Simulation summary

At the MS-B86bl level, InGa3N4 (indium gallium nitride) (Pmm2) shows a volume of 13 Å³ per atom.

At the r2SCAN meta-GGA level, CaPd6Sb (P4/mmm) shows an interband ε2 (3 eV) of 12 and an interband ε2 (5 eV) of 6.7.

According to r2SCAN meta-GGA, Sc3Zr3PdTe2 (scandium zirconium palladium telluride) (P-62m) has an electrons per atom (filled shells, Sc 3d) of 2.0, a band centre from the Fermi level (filled shells, Sc 3d) of -1.51 eV, an electrons per atom (filled shells, Zr 4d) of 3.2, a band centre from the Fermi level (filled shells, Zr 4d) of -1.71 eV, an electrons per atom (filled shells, Pd 4d) of 9.0 and a band centre from the Fermi level (filled shells, Pd 4d) of -4.30 eV.

According to DFT (PBEsol), Hg2Zn3S4Se (I-4m2) (remark: without LO-TO splitting) has a highest zone-center phonon of 300 cm⁻¹.

According to r2SCAN+rVV10, 3R-WS2 (R3m) (at 600 K) has a median speed (heat carriers along the best direction) of 2.5 km/s and a median lifetime (heat carriers along the best direction) of 31 ps.

According to r2SCAN+rVV10, K2SeS3 (P21/c) has a formation energy of -0.8 eV per atom.

At the r2SCAN+U level, Tl2CrPu3O12 (thallium chromium plutonium oxide) (C2/m) shows a magnetisation of 0.33 T.

At the r2SCAN meta-GGA level, BaAu3Si2 (barium gold silicide) (Pnma) shows a density of 9.74 g/cm³, an energy above competing phases of 132 meV/atom, a cohesive energy of 3.97 eV/atom and a states at Fermi level of 0.22 per eV per atom.

According to r2SCAN meta-GGA, Ba2(BO3)Br (P-3m1) has a highest mode slope of 8.8 cm-1/GPa, a highest mode Gruneisen parameter of 0.33, a least Gruneisen parameter of modes from 50 cm-1 of -0.04 and a bulk modulus of 45 GPa.

According to r2SCAN meta-GGA, cubic Zn-Cl boracite (Zn3B7O13Cl) has a formation energy of -2.3 eV per atom.

According to r2SCAN+rVV10, Ba3Pd2Sb3 (barium palladium antimonide) (Cmcm) has a states at Fermi level with spin-orbit coupling of 0.42 per eV per atom.

At the HSE06 hybrid DFT level, intermetallic NiAgCu3 (Imm2) (biaxially strained by +1.5% in the (001) plane) shows a calculated band gap of 0.0 eV.